r2SCAN meta-GGA run on InSb (P4_2/mnm, tetragonal) finished: unit cell volume = 297.4 Å³, number of atoms in the cell = 8, volume per atom = 37.18 Å³
r2SCAN meta-GGA run on AgAuGaAlTe4 (I-4, tetragonal) finished: unit cell volume (Z = 2) = 485.9 Å³
r2SCAN meta-GGA run on H2O (I4_1md, tetragonal) finished: unit cell volume = 120.8 Å³, number of atoms in the cell = 12
r2SCAN meta-GGA run on Sc3BiC (R-3m, rhombohedral) finished: unit cell volume (hexagonal axes) = 284.3 Å³, number of atoms in the cell = 15